First-principles data

Sr₂RhTaO₆ [I4/m], Rh antisite on the Sr site, at the defect's most favorable μ limit
functional: r²SCAN with HSE06 band edges
energy of formation for net charge +1 with the electron chemical potential at the VBM: 1.36 eV
energy of formation for net charge 0 with the electron chemical potential at the VBM: 2.41 eV
energy of formation for net charge -1 with the electron chemical potential at the VBM: 4.69 eV
energy of formation for net charge -2 with the electron chemical potential at the VBM: 7.34 eV
energy of formation for net charge -3 with the electron chemical potential at the VBM: 10.56 eV

Ga₃O₃(PO₄) [R3m], Al replacing Ga, at the defect's most favorable μ limit
functional: r²SCAN with HSE06 band edges
energy of formation for net charge +2 with the electron chemical potential at the VBM: -0.10 eV

Ca₂Bi₂Se₅ [P3̄m1], native Bi interstitial, at the defect's most favorable μ limit
functional: r²SCAN+rVV10 with HSE06 band edges
remark: further charges may be stable
energy of formation for net charge +3 with the electron chemical potential at the VBM: -1.57 eV
energy of formation for net charge +1 with the electron chemical potential at the VBM: 1.22 eV
energy of formation for net charge -1 with the electron chemical potential at the VBM: 3.95 eV

scheelite lanthanum orthoniobate, native O interstitial, at the defect's most favorable μ limit
functional: r²SCAN with HSE06 band edges
energy of formation for net charge +2 with the electron chemical potential at the VBM: 0.41 eV
energy of formation for net charge +1 with the electron chemical potential at the VBM: 1.15 eV
energy of formation for net charge 0 with the electron chemical potential at the VBM: 2.27 eV
energy of formation for net charge -1 with the electron chemical potential at the VBM: 4.98 eV
energy of formation for net charge -2 with the electron chemical potential at the VBM: 7.26 eV

Na₂LuMoO₄(PO₄) [Ibca], N replacing O, Wyckoff site 16f, x = 0.04, y = 0.13, z = 0.77, optimal growth conditions for forming this defect
functional: r²SCAN with HSE06 band edges
remark: further charges may be stable
energy of formation for net charge +3 with the electron chemical potential at the VBM: -2.49 eV
energy of formation for net charge 0 with the electron chemical potential at the VBM: 2.93 eV
energy of formation for net charge -1 with the electron chemical potential at the VBM: 5.53 eV

Ba3Ti2O7 [Fmm2], K on Ba's site, site 8c at 0 0.18 0.0, in the growth that favours it most
functional: r²SCAN with HSE06 band edges
remark: further charges may be stable
energy of formation for net charge -1 with the electron chemical potential at the VBM: 1.91 eV

AuOF [R3̄], F antisite on the O site, μ_i fixed by the host's decomposition phases
functional: r²SCAN with HSE06 band edges
energy of formation for net charge +1 with the electron chemical potential at the VBM: -0.32 eV
energy of formation for net charge 0 with the electron chemical potential at the VBM: 1.54 eV
energy of formation for net charge -1 with the electron chemical potential at the VBM: 4.36 eV

CdSnF6 [R-3], Sn on Cd's site, in the growth that favours it most
functional: r²SCAN with HSE06 band edges
remark: further charges may be stable
energy of formation for net charge +2 with the electron chemical potential at the VBM: -7.92 eV
energy of formation for net charge +1 with the electron chemical potential at the VBM: -3.69 eV